DFT results

At the r2SCAN+rVV10 with the gap of HSE06, with independent particles level, Sr2ZnS3 (Pnma, no. 62) shows a highest principal refractive index n_max (λ → ∞) of 2.23 and a WDD single-effective-oscillator energy Eo of 7.0 eV. At the r2SCAN with the gap of HSE06, with independent particles level, KNaLaTaO5 (P4/nmm, no. 129) shows a highest principal refractive index n_max (λ → ∞) of 1.84 and a WDD single-effective-oscillator energy Eo of 10.1 eV. At the r2SCAN+rVV10 with the gap of HSE06, with independent particles level, RbCdGeAs2 (P-1, no. 2) shows a highest principal refractive index n_max (λ → ∞) of 3.16 and a WDD single-effective-oscillator energy Eo of 3.7 eV.